{"formula": "BaAg2ZrBr8", "sg": "P-1", "xc": "r2SCAN+rVV10", "conventional cell volume (Z = 1) [Å³]": 374.4, "volume per atom [Å³]": 31.20}